Computed values

At the HSE06+SOC level, free carriers (electrons) in GaCuSiSe4 (I-4) shows a max. power factor/τ (Seebeck magnitude ≥ 100 μV/K, T = 300 K) of 2.2 ×10¹⁰ W/(m K² s) and a max. power factor/τ (Seebeck magnitude ≥ 100 μV/K, T = 600 K) of 20 ×10¹⁰ W/(m K² s).

At the HSE06+SOC level, electrons in AlGeSe (R-3m) shows a (PF/τ)_max (300 K) of 15 ×10¹⁰ W/(m K² s), a (PF/τ)_max (600 K) of 40 ×10¹⁰ W/(m K² s) and a (PF/τ)_max (900 K) of 73 ×10¹⁰ W/(m K² s).

At the r²SCAN+SOC level, free carriers (electrons) in lithium zinc germanate (Pmn2_1) shows a (PF/τ)_max (300 K) of 2.6 ×10¹⁰ W/(m K² s), a (PF/τ)_max (600 K) of 7.2 ×10¹⁰ W/(m K² s) and a (PF/τ)_max (900 K) of 13 ×10¹⁰ W/(m K² s).

According to r²SCAN+SOC, mobile holes (h⁺) in AgBS2 (R3c) has a (PF/τ)_max (300 K) of 6.5 ×10¹⁰ W/(m K² s), a (PF/τ)_max (600 K) of 12 ×10¹⁰ W/(m K² s) and a (PF/τ)_max (900 K) of 15 ×10¹⁰ W/(m K² s).

According to HSE06+SOC, mobile holes (h⁺) in Sn2InBi3Se8 (C2/m) has a (PF/τ)_max (900 K) of 23 ×10¹⁰ W/(m K² s).

At the HSE06+SOC level, electrons in BaBiO(AsO4) (P-1) shows a (PF/τ)_max (300 K) of 8.8 ×10¹⁰ W/(m K² s), a (PF/τ)_max (600 K) of 17 ×10¹⁰ W/(m K² s) and a (PF/τ)_max (900 K) of 20 ×10¹⁰ W/(m K² s).

According to r²SCAN+SOC, free carriers (electrons) in MgAg2CaF6 (P2_1/c) has a (PF/τ)_max (900 K) of 15 ×10¹⁰ W/(m K² s).

According to r²SCAN+SOC, holes in ZrRhSb (F-43m) (remark: The undoped crystal's own electrons and holes change the coefficient by 10 μV/K or more up to 10¹⁸ per cm³ at 900 K, and the second set's often at heavier doping and lower temperature too. Those values hang on the gap, and on giving electrons and holes the same relaxation time. HSE06 gives these bands a gap of 1.49 eV) has a max. power factor/τ (Seebeck magnitude ≥ 100 μV/K, T = 300 K) of 10 ×10¹⁰ W/(m K² s).

At the HSE06+SOC level, free carriers (electrons) in W2ScYN6 (C2/c) shows a (PF/τ)_max (300 K) of 8.3 ×10¹⁰ W/(m K² s), a (PF/τ)_max (600 K) of 17 ×10¹⁰ W/(m K² s) and a (PF/τ)_max (900 K) of 23 ×10¹⁰ W/(m K² s).

At the HSE06+SOC level, free carriers (electrons) in SnHgCu2Te2S2 (Fmm2) shows a max. power factor/τ (Seebeck magnitude ≥ 100 μV/K, T = 300 K) of 2.5 ×10¹⁰ W/(m K² s).

At the HSE06+SOC level, holes in rhombohedral Bi2Se3 (R-3m) shows a (PF/τ)_max (300 K) of 17 ×10¹⁰ W/(m K² s), a (PF/τ)_max (600 K) of 38 ×10¹⁰ W/(m K² s) and a (PF/τ)_max (900 K) of 67 ×10¹⁰ W/(m K² s).

According to r²SCAN+SOC, mobile holes (h⁺) in BiAl2Sb (I-42d) (remark: The undoped crystal's own electrons and holes change the coefficient by 10 μV/K or more up to 10¹⁸ per cm³ at 900 K, and the second set's often at heavier doping and lower temperature too. Those values hang on the gap, and on giving electrons and holes the same relaxation time. r2SCAN usually makes a gap too narrow. HSE06 gives these bands a gap of 0.86 eV) has a (PF/τ)_max (300 K) of 4.6 ×10¹⁰ W/(m K² s), a (PF/τ)_max (600 K) of 13 ×10¹⁰ W/(m K² s) and a (PF/τ)_max (900 K) of 25 ×10¹⁰ W/(m K² s).

According to HSE06+SOC, free carriers (electrons) in Ti2SrO5 (C2) has a (PF/τ)_max (300 K) of 4.7 ×10¹⁰ W/(m K² s), a (PF/τ)_max (600 K) of 12 ×10¹⁰ W/(m K² s) and a (PF/τ)_max (900 K) of 19 ×10¹⁰ W/(m K² s).

According to r²SCAN+SOC, free carriers (electrons) in AuHoGe (P6_3mc) (remark: The undoped crystal's own electrons and holes change the coefficient by 10 μV/K or more up to 10²¹ per cm³ at 300 K, up to 10²¹ at 600 K and up to 10²¹ at 900 K, and the second set's often at heavier doping and lower temperature too. Those values hang on the overlap, and on giving electrons and holes the same relaxation time. r2SCAN can close a real gap. In the DFT code and without spin-orbit coupling, HSE06 gives these bands no gap) has a (PF/τ)_max (300 K) of 24 ×10¹⁰ W/(m K² s), a (PF/τ)_max (600 K) of 40 ×10¹⁰ W/(m K² s) and a (PF/τ)_max (900 K) of 40 ×10¹⁰ W/(m K² s).

According to HSE06+SOC, free carriers (electrons) in proustite (silver thioarsenite) has a (PF/τ)_max (300 K) of 14 ×10¹⁰ W/(m K² s), a (PF/τ)_max (600 K) of 37 ×10¹⁰ W/(m K² s) and a (PF/τ)_max (900 K) of 53 ×10¹⁰ W/(m K² s).

According to HSE06+SOC, electrons in RbYTe2 (P63/mmc) has a (PF/τ)_max (300 K) of 12 ×10¹⁰ W/(m K² s), a (PF/τ)_max (600 K) of 34 ×10¹⁰ W/(m K² s) and a (PF/τ)_max (900 K) of 61 ×10¹⁰ W/(m K² s).

According to r²SCAN+SOC, mobile holes (h⁺) in Sn2CaSe3 (Immm) (remark: The undoped crystal's own electrons and holes change the coefficient by 10 μV/K or more up to 10¹⁹ per cm³ at 900 K, and the second set's often at heavier doping and lower temperature too. Those values hang on the gap, and on giving electrons and holes the same relaxation time. r2SCAN usually makes a gap too narrow. HSE06 gives these bands a gap of 0.72 eV) has a max. power factor/τ (Seebeck magnitude ≥ 100 μV/K, T = 300 K) of 3.9 ×10¹⁰ W/(m K² s) and a max. power factor/τ (Seebeck magnitude ≥ 100 μV/K, T = 600 K) of 37 ×10¹⁰ W/(m K² s).

At the r²SCAN+SOC level, free carriers (electrons) in InYBa2O5 (Cmc2_1) shows a (PF/τ)_max (300 K) of 2.6 ×10¹⁰ W/(m K² s), a (PF/τ)_max (600 K) of 7.3 ×10¹⁰ W/(m K² s) and a (PF/τ)_max (900 K) of 13 ×10¹⁰ W/(m K² s).

At the r²SCAN+SOC level, free carriers (electrons) in aluminum thiophosphate (I222) shows a (PF/τ)_max (300 K) of 5.0 ×10¹⁰ W/(m K² s), a (PF/τ)_max (600 K) of 13 ×10¹⁰ W/(m K² s) and a (PF/τ)_max (900 K) of 23 ×10¹⁰ W/(m K² s).

According to HSE06+SOC, electrons in MgSnAsP (I212121) has a (PF/τ)_max (300 K) of 15 ×10¹⁰ W/(m K² s), a (PF/τ)_max (600 K) of 50 ×10¹⁰ W/(m K² s) and a (PF/τ)_max (900 K) of 86 ×10¹⁰ W/(m K² s).

According to HSE06+SOC, mobile holes (h⁺) in calcium metasilicate-walstromite has a (PF/τ)_max (300 K) of 15 ×10¹⁰ W/(m K² s), a (PF/τ)_max (600 K) of 15 ×10¹⁰ W/(m K² s) and a (PF/τ)_max (900 K) of 14 ×10¹⁰ W/(m K² s).

At the HSE06+SOC level, holes in Mg2ZrSnO6 (R3) shows a (PF/τ)_max (300 K) of 30 ×10¹⁰ W/(m K² s), a (PF/τ)_max (600 K) of 32 ×10¹⁰ W/(m K² s) and a (PF/τ)_max (900 K) of 32 ×10¹⁰ W/(m K² s).

At the HSE06+SOC level, electrons in Ag2GeS3 (Cc) shows a (PF/τ)_max (300 K) of 1.8 ×10¹⁰ W/(m K² s), a (PF/τ)_max (600 K) of 4.7 ×10¹⁰ W/(m K² s) and a (PF/τ)_max (900 K) of 8.3 ×10¹⁰ W/(m K² s).

According to r²SCAN+SOC, free carriers (electrons) in elpasolite GaKRb2F6 (Fm-3m) has a (PF/τ)_max (300 K) of 3.0 ×10¹⁰ W/(m K² s), a (PF/τ)_max (600 K) of 8.3 ×10¹⁰ W/(m K² s) and a (PF/τ)_max (900 K) of 15 ×10¹⁰ W/(m K² s).